DFT results

La2AlSi (space group Pmc21) by r2SCAN => magnetic moment 0.00 μB per formula unit
half-Heusler ZrCoSb by r2SCAN => total magnetic moment 0.00 μB/formula unit
Cu2ZnAl2Te5 (space group C2) by r2SCAN => total magnetic moment per formula unit 0.00 μB
Sr2ScRuO6 (space group P-1) by PBEsol (remark: other calculations of this phase find no net moment) => total spin moment 2.83 μB/formula unit
Rb4NaTa5O15 (space group Pm) by r²SCANh => magnetic moment 0.00 μB/formula unit
NaRhAs (space group P4/nmm) by r2SCAN => magnetic moment 0.00 μB/formula unit
Ti6PtPd (space group P4/mmm) by PBE (remark: another spin order may be lower) => net moment 1.67 μB/formula unit
Nb2CrMn3Ru6 (space group C2/m) by r2SCAN (remark: another spin order may be lower) => total magnetic moment per formula unit 13.33 μB
TaNb2B2 (space group P4/mbm) by r2SCAN => net moment 0.00 μB/formula unit
calcium monoaluminate (space group P21) by r2SCAN => magnetic moment 0.00 μB/formula unit
Sr4O3 (space group C2/m) by r2SCAN (remark: the magnetic order is undecided) => total magnetic moment per formula unit 0.12 μB
potassium metagallate (space group R3) by r2SCAN => total spin moment 0.00 μB per formula unit